Computed values

We ran DFT-PBE on BaPbF4 (P4/mmm) (remark: doubtful: it includes the strain energy of another functional's geometry) and found that its energy of mixing from PbF2 and BaF2 in the Fm-3m structure is 5.462 meV/atom.